Crystal, Space group, Case, Theory, Result
Co9Si4B2 (110), I-42m, terminated by half a plane of CoSi2 over 2 Co, DFT-r2SCAN, atom-projected moment m of the Co atoms closest to the surface 1.08 Bohr magnetons
WCaF5 (10-2), C2/c, terminated by F over CaWF3, r2SCAN+U, atom-projected moment m of the W atoms closest to the surface 1.34 Bohr magnetons
perovskite TiYO3 (100), Pnma, terminated by 2 O over Y, DFT-r2SCAN, atom-projected moment m of the Ti atoms closest to the surface 0.47 Bohr magnetons
YbNi5, P6/mmm, "(10-11) surface, ending in half a plane of Ni over Ni and YbNi2", DFT-r2SCAN, atom-projected moment m of the Ni atoms closest to the surface 0.79 Bohr magnetons; atom-projected moment m of the Yb atoms closest to the surface 0.40 Bohr magnetons
Ce2NCl3, Ibam, "(010) surface, ending in Cl over Ce", r2SCAN+U, atom-projected moment m of the Ce atoms closest to the surface 0.94 Bohr magnetons
PtIrNiTi (001), Pmmm, terminated by half a plane of NiPt over TiIr, DFT-r2SCAN, atom-projected moment m of the Ni atoms closest to the surface 0.69 Bohr magnetons
PtSr2SbO6 (20-1), C2/m, "terminated by half a plane of O over half a plane of Sb, half a plane of O and Sr", DFT-r2SCAN, atom-projected moment m of the Pt atoms closest to the surface 0.35 Bohr magnetons
CuEuAs (10-11), P63/mmc, terminated by half a plane of Eu over Cu, DFT-r2SCAN, atom-projected moment m of the Eu atoms closest to the surface 6.91 Bohr magnetons
NiMgO2 (101), I41/amd, terminated by MgO over NiO, r2SCAN+U, atom-projected moment m of the Ni atoms closest to the surface 1.60 Bohr magnetons
RhSrTeO6 (0001), P-31c, terminated by half a plane of Sr over 3 O, DFT-r2SCAN, atom-projected moment m of the Rh atoms closest to the surface 0.49 Bohr magnetons